Simulation summary

Formula	Space group	Theory	Result
BaHfP2	C2/m	r2SCAN	cell volume V 196.7 Å³; number of formula units Z 2
IrCo4Al5	P4/mmm	vdW-DF3-opt1	cell volume V 117.3 Å³; number of formula units Z 1
Cu2MoO4	C2/c	r2SCAN+rVV10	cell volume V (28 atoms) 339.1 Å³; volume per atom 12.11 Å³
Ti6W5Co	Immm	SevenNet-l3i5 (machine-learned potential)	cell volume V 373.9 Å³; number of atoms in the cell 24